First-principles data

FeTi2(PO4)3 (R-3c) | DFT (r2SCAN) | energy above the convex hull 21 meV/atom | cohesive energy E_c 5.83 eV/atom | ρ 3.30 g/cm³
AgCrTe2 (R3m) | r²SCAN+rVV10 | energy above the convex hull 39 meV/atom | cohesive energy E_c 3.26 eV/atom | ρ 6.67 g/cm³ | energy of formation including the spin-orbit interaction -0.272 eV/atom
Fr₂OHCl (P2₁/m, monoclinic) | r²SCAN+rVV10 | energy above the convex hull 22 meV/atom | ρ 5.70 g/cm³ | energy of formation including the spin-orbit interaction -1.732 eV/atom
MgCu₂SiSe₄ (I4̄2m, tetragonal) | DFT (r2SCAN) | energy above the convex hull 15 meV/atom | cohesive energy E_c 3.68 eV/atom | ρ 4.69 g/cm³ [observed: MgCu2SiSe4 (phase not stated): density = 4.676 g/cm³ (single crystal, orthorhombic, calculated from X-ray cell)]
Li₃KGeO₄ (P1̄, triclinic) | DFT (r2SCAN) | energy above the convex hull 0.0 meV/atom | cohesive energy E_c 4.41 eV/atom | ρ 3.19 g/cm³
Tl₂Ag₃P₃O₁₂ (C2/c, monoclinic) | DFT (r2SCAN) | energy above the convex hull 1 meV/atom | cohesive energy E_c 4.40 eV/atom | ρ 6.57 g/cm³ | energy of formation including the spin-orbit interaction -1.538 eV/atom
InSmBa₃S₆ (R3̄c, rhombohedral) | r²SCAN+rVV10 (remark: 4f levels left out) | energy above the convex hull 0.0 meV/atom | ρ 4.90 g/cm³
C₁₆H₁₃ClOS (Cc, monoclinic) | r²SCAN+rVV10 | energy above the convex hull 191 meV/atom | cohesive energy E_c 5.09 eV/atom | ρ 1.47 g/cm³
Rb₆BrF₅ (C2/m, monoclinic) | r²SCAN+rVV10 | energy above the convex hull 56 meV/atom | cohesive energy E_c 3.61 eV/atom | ρ 3.85 g/cm³
Pb2CdO2ICl (Cm) | r²SCAN+rVV10 | energy above the convex hull 12 meV/atom | cohesive energy E_c 3.54 eV/atom | ρ 7.24 g/cm³ | energy of formation including the spin-orbit interaction -1.178 eV/atom
MgB2C2 (Pnnm) | DFT (r2SCAN) | energy above the convex hull 0.0 meV/atom | cohesive energy E_c 6.09 eV/atom | ρ 2.53 g/cm³
C₈H₁₂O₃ (P1̄, triclinic) | r²SCAN+rVV10 | energy above the convex hull 207 meV/atom | cohesive energy E_c 4.57 eV/atom | ρ 1.36 g/cm³